First-principles data

GdFeO3-type monostrontium ruthenate, transition: Curie by DFT-PBE → fraction of the local moment magnitude retained in the spin-disordered state 79 %, pressure difference Δp (magnetically disordered minus ordered) -0.5 GPa